Computed values

* Ta-Mn-Ru-Rh compound TaMnRuRh (F-43m): r2SCAN net magnetization 1.23 Bohr magnetons per atom